DFT results

r2SCAN meta-GGA predicts that YScIr (C2/m, No. 12) has a unit cell volume (12 atoms) of 271.7 Å³.
DFT (PBEsol) predicts that CaCdO₂ (P4/mmm, No. 123) has a volume of the conventional unit cell (Z = 1) of 53.12 Å³.
r2SCAN meta-GGA gives Mg₃Pd (P6₃/mmc, No. 194) a unit cell volume of 155.0 Å³ and a number of formula units Z of 2.
PET-MAD-S 1.6+D3(BJ) (machine-learned potential) predicts that CdZnH₂F₂ (Cmmm, No. 65) has a unit-cell volume (12 atoms) of 137.4 Å³.
DFT (PBE) predicts that Li2NiSb (F-43m) has a unit cell volume (16 atoms) of 232.5 Å³.
HSE06 hybrid DFT predicts that In₂B₂AsP₃ (Pm, No. 6) has a cell volume V (8 atoms) of 145.4 Å³.
DFT (PBEsol) predicts that BaAlBO₃F₂ (P6₃/m, No. 176) has a unit cell volume of 191.1 Å³, a number of formula units Z of 2 and a volume per atom of 11.94 Å³.
HSEsol predicts that Ti2MoAl2 (C2/m) has a unit-cell volume of 155.0 Å³ and a number of atoms in the cell of 10.
SevenNet-0 (machine-learned potential) gives stannite-type Cu₂HgSnS₄ a unit cell volume (16 atoms) of 351.3 Å³ and a volume per atom of 21.96 Å³.
rVV10 predicts that WTiMo₂Te₈ (Pmm2, No. 25) has a unit-cell volume of 322.6 Å³, a number of formula units Z of 1 and a volume per atom of 26.88 Å³.
DFT (PBEsol) predicts that NbW (P4/mmm, No. 123) has a cell volume V of 131.6 Å³, a number of atoms in the cell of 8 and a volume per atom of 16.45 Å³.
CHGNet 0.3.0 (machine-learned potential) gives vanadium phosphide (I4₁md, No. 109) a unit cell volume (Z = 4) of 106.0 Å³.